With SevenNet-l3i5 (machine-learned potential), we obtain for K₂AgOI in P4/mmm a lowest zone-center optical phonon frequency (negative if imaginary) of 39.69 cm⁻¹.
With GGA-PBEsol, we obtain for CsClF₆ in R3̄m a lowest zone-center optical phonon frequency (negative if imaginary) of 34.22 cm⁻¹, a relative permittivity ε_r (electronic contribution, averaged over directions) of 2.328, an orientationally averaged refractive index in the long-wavelength limit of 1.526 and a signed birefringence (n_ε − n_ω) of 0.007.
With r²SCAN, we obtain for Cs₂NaIrF₆ in R3̄m a basal-plane hole effective mass of 26 m0.
With r2SCAN+D3(BJ), we obtain for an ordered TaW₀.₂Mo₀.₈(110) slab in P4/mmm (slab thickness = 6.8 Å) a work function of 4.76 eV.
Calculations on CoRu₂S₆ in P6₃/mcm with r2SCAN+rVV10 yield a net magnetization of 0.00 Bohr magnetons per atom.
Calculations on Cu₂NiAlS₄ in C2 with r²SCAN yield a DOS at E_F of 0.40 per eV per atom.
With r²SCAN, we obtain for AgPtF₆ in P1̄ a bulk modulus under hydrostatic loading of 32.9 GPa.
With r²SCAN, we obtain for Y5Mg4Zn in P4/mmm an average volume per atom of 26.6 Å³/atom.
With r²SCAN, we obtain for Sr₂Pd₃AlGe₄ in P4̄m2 a ρλ along the worst axis of 28.2 ×10⁻¹⁶ Ω m².
Calculations on Ga₂BiSb in I4̄2d with HSE yield a theoretical E_g (with SOC) of 0.00 eV.
With r²SCAN, we obtain for Y4Ir in I4/m a DOS at E_F of 0.82 per eV per atom.
With r²SCAN, we obtain for andalusite (Al₂SiO₅) a valence-band separation E_v1 − E_v2 of 0.05 eV.
Calculations on Zr₃RuCu in Cmcm with r²SCAN yield a nearest-neighbour Zr–Ru distance of 2.79 Å and a nearest-neighbour Zr–Cu distance of 2.83 Å.
With r2SCAN+rVV10, we obtain for LaIrI in P3̄m1 a reflectance at 450 nm of 41 %, a reflectance at 550 nm of 38 %, a reflectance at 633 nm of 36 % and a reflectance at 650 nm of 37 %.
With r2SCAN+rVV10, we obtain for Y6NiBr10 in P-1 a density of states effective mass for electrons of 1.2 m0, an effective density of states for electrons at T = 300 K of 3.3e+19 cm⁻³, an energy difference between the first and second conduction bands of 0.09 eV, a hole effective mass m_p* of 1.6 m0, a valence-band density-of-states effective mass of 2.3 m0 and a valence band effective density of states N_v at 300 K of 8.8e+19 cm⁻³.
Calculations on Tl2Ca2O5 in Cmc21 with DD-r2SCANH with spin-orbit coupling yield a theoretical band gap of 2.64 eV.
With r2SCAN+rVV10, we obtain for Rb₂CdGeTe₄ in I4̄2m a m_n* parallel to the (001) plane of 0.35 m0 and a m_e*[001] of 0.39 m0.
Calculations on a P6̄m2 GaSe(0001)/P3̄m1 Er₂O₂Se(0001) heterostructure, coincidence cell 2 with r2SCAN+rVV10 with HSE06 band edges (remark: 4f levels left out) yield a valence band offset E_v(GaSe) − E_v(Er₂O₂Se) of -0.710 eV and a conduction band offset E_c(GaSe) − E_c(Er₂O₂Se) of -1.90 eV.
Calculations on ScRhGe in P6̄2m with r²SCAN yield a DOS at E_F of 0.34 per eV per atom.
With mBEEF, we obtain for CO₂ in P4₂/mnm (remark: doubtful) an orientationally averaged effective hole mass (harmonic average) of 3.127 m0.
Calculations on Cs₂TiBr₄Cl₂ in I4/mmm with LDA (remark: doubtful: it includes the strain energy of another functional's geometry) yield an E_form of -1.91 eV atom⁻¹.
With LDA, we obtain for HfSn₄Se₁₀ in P3̄m1 (biaxial ε_∥ = -1.5%, (0001) plane) a theoretical band gap of 0.36 eV.
With GGA-PBEsol, we obtain for Rh₂ZnAl in P4/mmm a DOS near E_F (about ±0.2 eV) of 0.269 states/eV per atom, a Fermi velocity averaged over the Fermi surface of 7.387 10⁵ m/s, an isotropic shear modulus μ (Hill approximation) of 104.4 GPa, a polycrystalline Young's modulus (Hill) of 268.2 GPa, a C11 of 325.7 GPa and a C12 of 148.7 GPa.
Calculations on BeAg2SiS4 in C2 (I-4 order) with ωB97X yield a theoretical band gap of 8.57 eV.
Calculations on kappa-Ga2O3 in Pna21 with r²SCAN yield a ρ_calc of 6.13 g/cc, an E_hull (compound itself excluded from the hull) of 16 meV per atom and an atomization energy per atom of 4.91 eV atom⁻¹. Experiment gives Ga2O3 (C2/m) a cohesive energy of 4.94 eV per atom (heats of formation). Experiment gives Ga2O3 (alpha, R-3c) a density of 6.44 g/cm³.
With r²SCAN, we obtain for Sc8PTe4S3 in R-3m a scandium 3d occupation number per atom of 2.0, a mean energy of the filled scandium 3d states measured from the Fermi level of -2.94 eV, a phosphorus 3p occupation number per atom of 4.1, a mean energy of the filled phosphorus 3p states measured from the Fermi level of -3.76 eV, a tellurium 5s occupation number per atom of 1.7 and a mean energy of the filled tellurium 5s states measured from the Fermi level of -12.33 eV.
Calculations on K₂MnUTe₄ in P2/m with r2SCAN+rVV10 yield a J_s of 0.30 T and a spin polarization at E_F of 100 %.
With r²SCAN, we obtain for W₃CrB₄ in Amm2 (remark: metallic, and in good metals electrons carry most of the heat) a bulk/shear modulus ratio of 1.55, a longitudinal sound velocity of 6.67 km/s, a shear sound velocity of 3.93 km/s, an average elastic wave velocity v_m of 4.35 km/s, a Debye temperature of 602 K and a κ_ph,min of 1.7 W/(m K).
With r²SCAN, we obtain for Fe₃Ir in P4/mmm a net magnetization of 2.40 Bohr magnetons per atom.
Calculations on YGaPo₂ in R3̄m with r2SCAN+rVV10 yield a m_e* of 0.45 m0.
With r²SCAN, we obtain for the (102) surface of Ni2CuZn2Ga in P4/mmm (no spin) a work function of 4.59 eV.
With r2SCAN+rVV10 and r2SCAN, we obtain for BaAg2SnSe2S2 in C2 a second-order elastic constant C11 of 60.9 GPa, a second-order elastic constant C12 of 31.5 GPa, a second-order elastic constant C13 of 34.1 GPa, a second-order elastic constant C22 of 51.1 GPa, a second-order elastic constant C23 of 33.7 GPa and a second-order elastic constant C33 of 72.6 GPa.